First-principles data

LiNi2O(PO4) (Cc)
functional: r²SCAN+U
unit cell volume (36 atoms): 368.6 Å³
volume per atom: 10.24 Å³